First-principles data

## Cd4CuPt (P4/mmm)
HSE06 hybrid DFT results
unit-cell volume (6 atoms): 128.6 Å³

## CTe2 (carbon ditelluride) (R-3m)
rVV10 results
cell volume V (hexagonal axes): 312.6 Å³
number of formula units Z: 3